Computed values

monoclinic AlGa3N4(010) [wurtzite (11-20)] on a tetragonal BaO2(001) substrate
functional: r2SCAN+rVV10
work of separation W_sep: 1.49 J m-2
closest atomic contact across the interface: 1.89 angstrom
interface dipole barrier: 2.38 eV

rutile IrO2, [100]–[001] shear strain: +1.12%
functional: HSE06
lowest q = 0 optical phonon frequency ν_opt (minus sign if imaginary): 190.9 cm⁻¹

stannite SnMnCu2S4 (No. 121), absolute temperature 300 K
functional: r2SCAN
frequency ω at which the normalized cumulative κ_L reaches 50%: 38 cm⁻¹
frequency ω at which the normalized cumulative κ_L reaches 90%: 69 cm⁻¹

ZnSnSbAs (Cc), C on As's site
functional: HSE06
charge-state transition level (0/-) referenced to the VBM: 0.01 eV
charge-state transition level (0/-) under the CBM: 0.50 eV

cubic ZnTe(110) on a monoclinic Y2SiO5(10-1) substrate
functional: r2SCAN+rVV10
work of separation W_sep: 0.71 J m-2
closest atomic contact across the interface: 1.96 angstrom
interface dipole barrier: 1.33 eV

ordered Ta0.5Nb2.5Ru2 (No. 12), Mössbauer signal from 99Ru nuclei
functional: r2SCAN
mean isomer shift δ with respect to metallic ruthenium: 0.03 mm/s

Sc2YLaSe4 (No. 10)
functional: r2SCAN
average Bader volume of La: 22.5 Å³
average Bader volume of Y: 16.7 Å³
average Bader volume of Sc: 11.9 Å³
average Bader volume of Se: 30.6 Å³

FeNi3La4O12 (No. 2)
functional: r2SCAN+U
spontaneous magnetization: 0.40 T
electron spin polarisation at ε_F: 100 %

Nb2Ti5O14 (No. 65)
functional: r2SCAN
largest atomic magnetic moment: 0.26 μ_B
spontaneous magnetization: 0.10 T
magnitude of the spin polarisation of the Fermi-level density of states: 81 %
lowest energy among non-FM spin configurations, referenced to FM: 6 meV per magnetic atom

TaCrSe5 (No. 11)
functional: HSE06
calculated bandgap energy: 0.00 eV

MoTi7 (No. 123)
functional: HSE06
V/N: 17.1 Å³ per atom

Pt2ZnAl (I4/mmm)
functional: r2SCAN
ħω_p: 7.45 eV
v_F,rms: 12.1 ×10⁵ m/s
interconnect figure of merit ρλ: 11.3 ×10⁻¹⁶ Ω m²
plasma frequency along the direction where it is lowest: 6.10 eV
maximum plasma energy ħω_p: 9.60 eV
best-axis ρλ: 6.79 ×10⁻¹⁶ Ω m²

CaRu2CP (Cmcm)
functional: r2SCAN
intensity reflection coefficient at 450 nm: 44 %
intensity reflection coefficient at 550 nm: 44 %
intensity reflection coefficient at 633 nm: 43 %
intensity reflection coefficient at 650 nm: 43 %

YSc2CuAl3Ge2 (Amm2)
functional: r2SCAN
average Bader volume of Y: 15.4 Å³
average Bader volume of Sc: 11.9 Å³
average Bader volume of Cu: 23.6 Å³
average Bader volume of Al: 13.4 Å³
average Bader volume of Ge: 29.4 Å³

AlW3V8 (No. 160)
functional: r2SCAN
3d-projected electron count per V site in the occupied bands: 4.0
occupied V 3d band centre relative to E_F: -1.59 eV
5d-projected electron count per W site in the occupied bands: 5.0
occupied W 5d band centre relative to E_F: -2.07 eV
3p-projected electron count per Al site in the occupied bands: 2.6
occupied Al 3p band centre relative to E_F: -2.88 eV

SnPb2Se3 (No. 71)
functional: r2SCAN+rVV10
Sn–Se nearest-neighbor distance: 3.00 angstrom
Pb–Se nearest-neighbor distance: 3.05 angstrom